First-principles data

PtNb₂Te₆ (space group C2/m), isolated sheet, 2-layer slab
functional: r2SCAN+rVV10
mean NN distance: 2.714 Å
thickness between the outermost atoms: 11.03 Å
average spacing between adjacent layers: 6.809 Å

alpha-Pt₂Si, +2% [001] uniaxial strain, lateral dimensions fixed
functional: r²SCAN
mean NN distance: 2.489 Å
distance from platinum to the closest atom in its first coordination shell: 2.489 Å
maximum distance from Pt to its first-shell neighbors: 3.040 Å

Mg₂CdN₂ (space group I4/mmm), (1 1 0) facet, 4.4 Å slab
functional: r²SCAN
mean NN distance: 2.098 Å
separation of the film's two opposite outermost atomic planes: 2.657 Å
shortest interatomic distance: 2.074 Å

PdNi₃Au₃In₃ (space group P3m1), biaxially strained by -2.4% in the (0001) plane, cell otherwise fixed
functional: r²SCAN
mean NN distance: 2.557 Å
distance from palladium to the closest atom in its first coordination shell: 2.561 Å
maximum distance from Pd to its first-shell neighbors: 2.901 Å

Ba5N2SeS (space group Cm), on the lattice of Sr5N2SeS
functional: HSE06
mean NN distance: 2.666 Å
average first-shell bond length around the Ba site: 2.658 Å

Cr₂Mn₃Al (space group P4/mmm), (1 0 1) facet, 10.6 Å slab
functional: PBEsol
remark: doubtful
mean NN distance: 2.379 Å
separation of the film's two opposite outermost atomic planes: 9.763 Å
shortest interatomic distance: 2.311 Å

Sc4O5 (space group I4/m), (001) surface, 8.6 Å film
functional: r²SCAN
mean NN distance: 2.106 Å
separation of the film's two opposite outermost atomic planes: 6.950 Å
shortest interatomic distance: 2.057 Å

M-DyNbO₄, (0 1 0) facet, 10.9 Å slab
functional: PBEsol
mean NN distance: 1.927 Å
separation of the film's two opposite outermost atomic planes: 10.09 Å
shortest interatomic distance: 1.832 Å

A15 V3Ga (space group Pm-3n), +5.4% shear strain between [110] and [001]
functional: r²SCAN
mean NN distance: 2.445 Å
distance from vanadium to the closest atom in its first coordination shell: 2.374 Å
maximum distance from V to its first-shell neighbors: 3.066 Å

orthorhombic Sb₂S₃, biaxially strained by +4.5% in the (001) plane, cell otherwise fixed
functional: r2SCAN+D3(BJ)
mean NN distance: 2.503 Å
distance from antimony to the closest atom in its first coordination shell: 2.452 Å
maximum distance from Sb to its first-shell neighbors: 2.875 Å

ZnPbF₆ (space group R-3), +3% [1-100] uniaxial strain, lateral dimensions fixed
functional: HSE06
mean NN distance: 2.037 Å
distance from lead to the closest atom in its first coordination shell: 2.063 Å
maximum distance from Pb to its first-shell neighbors: 2.066 Å

Ga₅AgS₈ (space group F-43m), in the Sc₅AgS₈ lattice
functional: r²SCAN
mean NN distance: 2.466 Å
average first-shell bond length around the Ga site: 2.563 Å